Simulation summary

rhombohedral SrTiO$_{3}$ (space group R$\bar{3}$c), La atom occupying a Sr lattice site, 1 in 8 by MACE-MPA-0+D3(BJ) (machine-learned potential) => ΔE$_{sub}$ -1.47 eV
orthorhombic CaCoSi$_{3}$ (space group Cmmm) by r²SCAN => wavelength of the reflectance dip 570 nm, R at the reflectance dip 35 %
CuAu-ordered In$_{0.5}$Al$_{0.5}$As (space group P$\bar{4}$m2) by r²SCAN+rVV10 => high-frequency edge of the phonon DOS 372 cm⁻¹, highest zone-center longitudinal optical phonon frequency 371 cm⁻¹, DOS-weighted average phonon frequency ω$_{av}$ 192 cm⁻¹, Debye temperature from the mean lattice vibrational frequency 369 K, widest phononic band gap 62 cm⁻¹, zero-point vibrational energy (ZPVE) 35.8 meV atom⁻¹
B2CErNi2 (space group I4/mmm) by r²SCAN => average net Bader charge per Er atom 1.80 e, average net Bader charge per Ni atom -0.13 e, average net Bader charge per B atom 0.49 e, average net Bader charge per C atom -2.51 e
rhombohedral NdSb$_{3}$Te$_{6}$ (space group R$\bar{3}$m), (0001)-oriented surface by r²SCAN+rVV10 (remark: 4f levels left out) => surface ionization potential 5.46 eV
thortveitite-type In$_{2}$Si$_{2}$O$_{7}$, N atom occupying an O lattice site, site 8j at 0.23 0.16 0.22 by r²SCAN with HSE06 band edges (remark: further charges may be stable) => no. of unpaired electrons for defect charge +3 0.00, no. of unpaired electrons for defect charge +2 1, no. of unpaired electrons for defect charge 0 1, no. of unpaired electrons for defect charge -1 0.00
tetragonal RbNb$_{4}$O$_{6}$ (space group P4/mmm) by r²SCAN => average volume per atom 13.1 Å^3/atom
monoclinic Sr$_{3}$Zn$_{8}$Ga$_{3}$ (space group C2/m) by r²SCAN => reflectance at 450 nm 66 %, reflectance at 550 nm 67 %, reflectance at 633 nm 68 %, reflectance at 650 nm 68 %
cubic HgTe (space group F$\bar{4}$3m) by rVV10 => second-order elastic constant C$_{33}$ 43.3 GPa, second-order elastic constant C$_{44}$ 16.5 GPa, second-order elastic constant C$_{66}$ 16.5 GPa; vs expt.: C44 20.4 GPa (single crystal, 290 K)
tetragonal CaPtSiGe$_{2}$ (space group I4mm) by r²SCAN => bulk resistivity × MFP, c direction 17.90 10⁻¹⁶ Ω m²
orthorhombic Cu$_{7}$Ag (space group Cmmm) by r²SCAN => stiffness matrix element C$_{44}$ 77.8 GPa, stiffness matrix element C$_{55}$ 83.0 GPa, stiffness matrix element C$_{66}$ 24.1 GPa
hexagonal HoCuGe (space group P6$_{3}$mc) by r²SCAN => L* value 82, redness (a*) -3, b* coordinate in CIELAB colour space 11, CIELAB chroma C* 11
monoclinic BaMgSiS$_{4}$ (space group P2$_{1}$/m), electron carriers by HSE06 + SOC => S (300 K, doping 1e+18 cm⁻³) -602 uV/K, S (300 K, doping 1e+19 cm⁻³) -405 uV/K, S (300 K, doping 1e+20 cm⁻³) -221 uV/K, S (300 K, doping 1e+21 cm⁻³) -79 uV/K
tetragonal NbF$_{4}$ (space group I4/mmm), at 300 K by r²SCAN+rVV10 => median phonon group velocity (heat-carrying modes, κ$_{max}$ direction) 3.6 km/s, median relaxation time of heat-carrying phonons along the highest-κ direction 1.1 ps
orthorhombic NaWSbO$_{6}$ (space group Imma) by r²SCAN shifted to the HSE06 gap => static index of refraction (electronic only) 1.95, clamped-ion dielectric permittivity ε(∞) 3.80, RI at 589 nm 2.02, static electronic birefringence 0.096, birefringence Δn at 589 nm 0.118, reciprocal dispersive power 20
Ti4V2Si3C3 (space group C2/c) by r²SCAN => n(Ti 3d) per atom summed over filled states 2.9, mean energy of the filled titanium 3d states measured from the Fermi level -2.80 eV, n(V 3d) per atom summed over filled states 3.9, mean energy of the filled vanadium 3d states measured from the Fermi level -2.75 eV, n(Si 3p) per atom summed over filled states 2.9, mean energy of the filled silicon 3p states measured from the Fermi level -3.73 eV